{"compound": "defect chalcopyrite cadmium gallium telluride", "space_group": "I-4", "system": "electrons in the conduction band", "method": "r2SCAN+SOC", "Seebeck coefficient at 900 K (doping 1e+18 per cm³) [μV/K]": -663, "Seebeck coefficient at 900 K (doping 1e+19 per cm³) [μV/K]": -466, "Seebeck coefficient at 900 K (doping 1e+20 per cm³) [μV/K]": -276, "Seebeck coefficient at 900 K (doping 1e+21 per cm³) [μV/K]": -122}